DFT results

K₂BiHgO₄ (space group C2) by DFT (r2SCAN) -> energy above the ground-state hull 85 meV per atom, E_coh per atom 3.11 eV/atom, calculated density 6.38 g/cm³, formation energy E_f calculated with spin–orbit coupling (SOC) -1.080 eV/atom